Compound, Symmetry, System, Method, Remark, Result
CoV₂S₄, "C2/m, No. 12", -, DFT-r2SCAN, -, cobalt 3d occupation number per atom 7.5; occupied Co 3d band centre relative to EF -2.71 eV; vanadium 3d occupation number per atom 3.7; occupied V 3d band centre relative to EF -2.43 eV; sulfur 3p occupation number per atom 4.7; occupied S 3p band centre relative to EF -3.98 eV
CeGdCl3, C2/m, -, r2SCAN+U, -, E_hull 50 meV per atom; crystal density 4.65 g cm⁻³
BiPSe₄, "C2/c, No. 15", -, r2SCAN+rVV10, -, shortest P–Se bond length 2.20 Å; shortest Bi–Se bond length 2.77 Å
Ba5Y8Mn4O21, I4/m, -, r2SCAN+U, -, EFG Vzz (Mn) 4.49 ×10²¹ V/m²; ηQ(Mn) 0.18; Mn NQCC (absolute value) 35.9 MHz; highest Mn NQR frequency 10.7 MHz
Mg₄Ag₄BiSb₃, "I4mm, No. 107", -, MACE-MPA-0 (machine-learned potential), -, Voigt–Reuss–Hill shear modulus 13.23 GPa; E_Hill 36.51 GPa; Γ-point frequency of the computational cell's topmost phonon branch 198.4 1/cm; excess enthalpy over a mechanical mixture of P4/nmm MgAgBi and P4/nmm MgAgSb 4.966 meV per atom; Poisson's ratio (Hill) 0.380; longitudinal wave speed cL in a polycrystal 3.199 km s⁻¹
ZnGa₂Te₂Se₂, "P1, No. 1", -, r2SCAN+rVV10 shifted to the HSE06 gap, -, calculated E_onset − Eg 0.13 eV; lowest photon energy with direct absorption coefficient α_dir ≥ 10 μm⁻¹ 2.84 eV; optical absorption coefficient for vertical transitions at a wavelength of 589 nm 0.17 per μm; η_max of an ideal 0.5 μm thick solar cell (direct transitions only) 17.3 %
Ta₂Ru, "P4/mmm, No. 123", -, MACE-MPA-0 (machine-learned potential), -, enthalpy of formation -0.29 eV/atom
Ca₆YMn(BO₃)₆, "P-1, No. 2", -, Boltzmann equation in r2SCAN+U, -, "coherence fraction κC/κL at 300 K (r2SCAN+U, BTE) 55.54 %; average frequency-normalised phonon broadening at 300 K from r2SCAN+U Boltzmann transport calculations 5.84 %"
MoTa₄NbC₆, "P3m1, No. 156", -, PET-MAD-S 1.6 (machine-learned potential), without LO-TO splitting, ω_max(Γ) 626 1/cm
CsCuCdS2, Cmme, -, PET-OMat-S (machine-learned potential), without LO-TO splitting, ω_max(Γ) 382 1/cm
BaIn₄Ge₂Si, "P4/mmm, No. 123", -, DFT-PBEsol, -, minimum optical phonon frequency ω_min at the Γ point (imaginary modes negative) 30.74 1/cm
lithium ethanethiolate, "P2₁/c, No. 14", hole carriers, HSE06 with spin–orbit coupling, -, (S²σ/τ)_max at T = 300 K 16 ×10¹⁰ W/(m K² s); (S²σ/τ)_max at T = 600 K 15 ×10¹⁰ W/(m K² s); (S²σ/τ)_max at T = 900 K 13 ×10¹⁰ W/(m K² s)